First-principles data

r2SCAN meta-GGA predicts that Zn5SeS4 (P3m1) has a shear elastic modulus of 33.9 GPa, a Young's modulus E of 88.3 GPa, a Poisson ratio of 0.30, a density of 4.39 g cm⁻³, a bulk modulus under hydrostatic loading of 75.0 GPa and a universal anisotropy index A^U of 0.22. r2SCAN meta-GGA predicts that Ga<sub>7</sub>Ca<sub>11</sub> (Fm-3m) has a shear elastic modulus of 23.4 GPa, a Young's modulus E of 57.7 GPa, a Poisson ratio of 0.23, a density of 3.00 g cm⁻³, a bulk modulus under hydrostatic loading of 35.8 GPa and a universal anisotropy index A^U of 0.05.